garnet-type Mn₃Cr₂Ge₃O₁₂ by harmonic phonons (r²SCAN+U, with PBEsol+U's Born charges) => vibrational entropy at 298 K (r2SCAN+U) 374 J/(mol K), C_V at 298 K (harmonic, r²SCAN+U) 372 J/(mol K), lowest phonon frequency at cell-doubling wave vectors (r2SCAN+U, negative if imaginary) 63 cm^-1, ratio of upper to lower edge of the lowest phonon band gap (r2SCAN+U, 1 if no gap) 1.15, highest zone-centre mode frequency from r²SCAN+U, neglecting LO–TO splitting 845 cm^-1, largest imaginary phonon frequency (r2SCAN+U, reported as negative, 0 if none) 0 cm^-1
Mg₂Mn(PO₄)₂ in No. 14 by harmonic phonons (r²SCAN+U, with PBEsol+U's Born charges) => vibrational entropy at 298 K (r2SCAN+U) 205 J/(mol K), C_V at 298 K (harmonic, r²SCAN+U) 213 J/(mol K), lowest phonon frequency at cell-doubling wave vectors (r2SCAN+U, negative if imaginary) 54 cm^-1, ratio of upper to lower edge of the lowest phonon band gap (r2SCAN+U, 1 if no gap) 1.09, highest zone-centre mode frequency from r²SCAN+U, neglecting LO–TO splitting 1130 cm^-1, largest imaginary phonon frequency (r2SCAN+U, reported as negative, 0 if none) 0 cm^-1
pseudobrookite-type FeTi₂O₅ by harmonic phonons (r²SCAN+U, with PBEsol+U's Born charges) => vibrational entropy at 298 K (r2SCAN+U) 141.6 J/(mol K), C_V at 298 K (harmonic, r²SCAN+U) 150.4 J/(mol K), lowest phonon frequency at cell-doubling wave vectors (r2SCAN+U, negative if imaginary) 62 cm^-1, ratio of upper to lower edge of the lowest phonon band gap (r2SCAN+U, 1 if no gap) 1, highest zone-centre mode frequency from r²SCAN+U, neglecting LO–TO splitting 764 cm^-1, largest imaginary phonon frequency (r2SCAN+U, reported as negative, 0 if none) 0 cm^-1
CuAl₂O₄ in No. 141 by harmonic phonons (r²SCAN+U, with PBEsol+U's Born charges) => vibrational entropy at 298 K (r2SCAN+U) 99.4 J/(mol K), C_V at 298 K (harmonic, r²SCAN+U) 119.7 J/(mol K), lowest phonon frequency at cell-doubling wave vectors (r2SCAN+U, negative if imaginary) 48 cm^-1, ratio of upper to lower edge of the lowest phonon band gap (r2SCAN+U, 1 if no gap) 1, highest zone-centre mode frequency from r²SCAN+U, neglecting LO–TO splitting 771 cm^-1, largest imaginary phonon frequency (r2SCAN+U, reported as negative, 0 if none) 0 cm^-1 [measured: CuAl2O4 (Fd-3m): standard entropy 111.3 J/(mol K) (298 K), heat capacity 127.09 J/(mol K) (298 K)]